compound	space group	system	functional	remark	result
TaAgCu4	F-43m	on the lattice of TaRhCu4	optB86b-vdW	-	near-Fermi-level density of states (DOS, window half-width ≈ 0.2 eV) 0.265 states/eV per atom
ZrAg$_{5}$ (1 1 0) surface	P4/mmm, no. 123	6.2 Å thick layer	HSE	-	near-Fermi-level density of states (DOS, window half-width ≈ 0.2 eV) 0.383 states/eV per atom
FeCo$_{2}$Se$_{4}$	C2/m, no. 12	-	optB88-vdW	-	near-Fermi-level density of states (DOS, window half-width ≈ 0.2 eV) 0.717 states/eV per atom; spin polarization near the Fermi level -26.53 %; maximum atom-resolved spin moment 2.561 μB
Ti$_{2}$Ge	I4/mmm, no. 139	-	HISS	-	near-Fermi-level density of states (DOS, window half-width ≈ 0.2 eV) 0.421 states/eV per atom; average Fermi velocity 2.729 10⁵ m/s
ZnSnBi2	R3m	-	HISS+SOC	-	near-Fermi-level density of states (DOS, window half-width ≈ 0.2 eV) 0.120 states/eV per atom
NbWMo$_{2}$ (1 1 0) surface	F$\bar{4}$3m, no. 216	9.0 Å thick layer	MS-PBEl	doubtful	near-Fermi-level density of states (DOS, window half-width ≈ 0.2 eV) 0.711 states/eV per atom
CuO	I4/m, no. 87	-	GGA-PBEsol	-	near-Fermi-level density of states (DOS, window half-width ≈ 0.2 eV) 0.552 states/eV per atom
MnCoGe	Pnma	(010) surface, 7.4 Å film	r²SCAN	-	near-Fermi-level density of states (DOS, window half-width ≈ 0.2 eV) 0.529 states/eV per atom; spin polarization near the Fermi level -7.89 %; maximum atom-resolved spin moment 3.895 μB
ZrRhAl$_{5}$	P4/mmm, no. 123	-	SCAN	-	near-Fermi-level density of states (DOS, window half-width ≈ 0.2 eV) 0.310 states/eV per atom
Ca$_{5}$Pt$_{4}$	C2/m, no. 12	-	GGA-PBEsol	doubtful: the k-mesh, or the interpolation on it, may be too coarse	near-Fermi-level density of states (DOS, window half-width ≈ 0.2 eV) 0.287 states/eV per atom
Ti$_{3}$Mo$_{2}$Pt	P4/mmm, no. 123	at 4 gigapascals	r²SCAN	-	near-Fermi-level density of states (DOS, window half-width ≈ 0.2 eV) 0.947 states/eV per atom
Cr$_{2}$Pd$_{2}$AgAu$_{3}$	Fmmm, no. 69	-	rVV10	-	near-Fermi-level density of states (DOS, window half-width ≈ 0.2 eV) 0.570 states/eV per atom; spin polarization near the Fermi level 78.44 %; maximum atom-resolved spin moment 3.626 μB
NbCrN (1 1 0) surface	P4/nmm, no. 129	8.5 Å thick layer	mBEEF	-	near-Fermi-level density of states (DOS, window half-width ≈ 0.2 eV) 0.406 states/eV per atom
Ba2In2Bi2P	C2/m	-	r2SCAN+D3(BJ)	-	near-Fermi-level density of states (DOS, window half-width ≈ 0.2 eV) 0.257 states/eV per atom
HfZr$_{2}$MoN$_{4}$	Pmmm, no. 47	-	DFT-LDA	-	near-Fermi-level density of states (DOS, window half-width ≈ 0.2 eV) 0.379 states/eV per atom
PdCo$_{2}$AsTe	P2$_{1}$/m, no. 11	-	GGA-PBEsol	-	near-Fermi-level density of states (DOS, window half-width ≈ 0.2 eV) 0.465 states/eV per atom